{"compound": "interface between amorphous Mg0.6Y0.4O1.2 and 4H-SiC", "method": "r2SCAN with hybrid band edges", "remark": "a learned potential made the glass", "hole barrier height [eV]": 2.668}
{"compound": "TiTe2/ML BiOCl contact", "method": "r2SCAN+rVV10 with HSE06 band edges", "remark": "this method failed a lab check: a barrier's change between two contacts, against spectra", "p-type SBH [eV]": 3.191}
{"compound": "interface between amorphous Si0.7B0.3O0.41N0.96 and 4H-SiC", "method": "r2SCAN with hybrid band edges", "remark": "a learned potential made the glass", "hole barrier height [eV]": 0.428}
{"compound": "interface between amorphous La0.6Ga0.4O1.5 and GaN", "method": "r2SCAN with hybrid band edges", "remark": "a learned potential made the glass", "hole barrier height [eV]": 0.789}
{"compound": "film of W3Pt on amorphous ZrO2", "method": "r2SCAN with HSE06 band edges", "remark": "a learned potential made the glass; doubtful", "p-type SBH [eV]": 3.72}
{"compound": "film of crystalline TiN on amorphous HfSiO4", "method": "r2SCAN with HSE06 band edges", "remark": "a learned potential made the glass; doubtful", "p-type SBH [eV]": 4.799}
{"compound": "crystalline Pt3Al on amorphous Al2O3", "method": "r2SCAN with HSE06 band edges", "remark": "a learned potential made the glass; doubtful", "p-type SBH [eV]": 3.562}
{"compound": "crystalline HfTaN2 on amorphous HfO2 with 2 O/nm² between them", "method": "r2SCAN with HSE06 band edges", "remark": "a learned potential made the glass; doubtful", "p-type SBH [eV]": 3.173}